Simulation summary

With DFT-PBEsol, we obtain for MgLaCuP2 (space group P3m1) a minimum optical phonon frequency ω_min at the Γ point (imaginary modes negative) of 101.8 1/cm, a coefficient of linear expansion at 300 K averaged over the three principal axes of 13.01 10⁻⁶/K, a CTE perpendicular to c at 300 K of 12.19 10⁻⁶/K, a linear thermal expansivity along c at 300 K of 14.67 10⁻⁶/K, a thermodynamic Grüneisen parameter γ_th at 300 K of 1.725 and a constant-pressure heat capacity at 300 K of 116.25 J/(mol K).
With DFT (r2SCAN), we obtain for Hf3AgC (space group Cmcm) an energy above hull (E_hull) of 36 meV per atom, an atomization energy per atom of 6.40 eV/atom, an electronic DOS g(E_F) of 0.50 per eV per atom, a γ_bare of 5.90 mJ/(mol K²), a theoretical density of 12.42 g cm⁻³ and a formation energy with SOC of -0.485 eV/atom.
Calculations on KCuS2 (space group P4/mbm) with harmonic phonons in HSE06 (as a correction to r²SCAN's) yield a vibrational entropy at 298 K (HSE06) of 133.6 J/(mol K), a harmonic vibrational specific heat C_v at T = 298 K calculated with HSE06 of 91.2 J/(mol K), a HSE06 ratio of the top to the bottom of the first phonon gap (1 if gapless) of 1.17, a HSE06 highest zone-center phonon frequency without the non-analytical correction of 393 1/cm, a HSE06 most negative phonon frequency (0 if no imaginary modes) of 0 1/cm and a minimum Γ-point optical mode frequency with the HSE06 hybrid functional (imaginary modes negative) of 29 1/cm.
With r²SCAN+rVV10, we obtain for a-Se-Ge-Si-Te (22 at.% Ge, 14 at.% Si and 12 at.% Te, balance Se) (remark: a learned potential made the glass) a vibrational entropy at 300 K of 4.68 k_B per atom and a ZPE of 31.4 meV per atom.
With PET-OMAD-S (machine-learned potential), we obtain for ordered Ga0.5Al0.5Sb (space group Pmm2) a minimum optical phonon frequency ω_min at the Γ point (imaginary modes negative) of 42.49 1/cm, a coefficient of linear expansion at 300 K averaged over the three principal axes of 4.529 10⁻⁶/K, a thermodynamic Grüneisen parameter γ_th at 300 K of 0.496, a constant-pressure heat capacity at 300 K of 46.66 J/(mol K) and a S(298.15 K) of 72.72 J/(mol K).
With PBEsol+DMFT, we obtain for an atomically thin sheet of Ti2CF2 (space group P-3m1) (2-layer stack) a coefficient of the T-linear term in the electronic heat capacity of 6.300 mJ/(mol K²).
With r²SCAN+rVV10, we obtain for C2H6N4NaO4P (space group C2/c) a lattice vibrational entropy at 50 K of 22 J/(mol K), a lattice vibrational entropy at 100 K of 67 J/(mol K), a lattice vibrational entropy at 200 K of 151 J/(mol K), a lattice vibrational entropy at 298 K of 225 J/(mol K), a lattice vibrational entropy at 600 K of 409 J/(mol K) and a lattice vibrational entropy at 1000 K of 581 J/(mol K).
Calculations on Ti10Si3Sb3 (space group P-62m) with DFT (r2SCAN) yield an energy above hull (E_hull) of 90 meV per atom, an atomization energy per atom of 4.91 eV/atom, an electronic DOS g(E_F) of 0.76 per eV per atom, a γ_bare of 28.5 mJ/(mol K²), a theoretical density of 5.66 g cm⁻³ and a formation energy with SOC of -0.634 eV/atom.
Calculations on LaRu2Zn2C (space group P4/mmm) with PBEsol+DMFT yield a coefficient of the T-linear term in the electronic heat capacity of 7.248 mJ/(mol K²).
Calculations on LaYO3 (space group P21/m) with DFT (r2SCAN) yield an average atomic volume at 300 K of 18.91 Å3/atom, a theoretical density at a temperature of 300 K of 4.84 g cm⁻³, a static bulk modulus of 83 GPa, a K(T = 0 K) of 80 GPa, a K(T = 300 K) of 77 GPa and a constant-pressure heat capacity at 300 K of 104.5 J/(mol K).
Calculations on Hf2S (space group P-3m1) with PET-OMAD-S (machine-learned potential) yield a S(298.15 K) of 101.52 J/(mol K).
With PBEsol+DMFT, we obtain for Ba2RuRhGe2 (space group P-4m2) (under uniaxial strain of -0.5% in the [100] direction) a coefficient of the T-linear term in the electronic heat capacity of 8.640 mJ/(mol K²).